YSiBO$_{5}$ (P3$_{1}$) by DFT (r2SCAN) -> cell volume (Z = 3) 251.0 Å³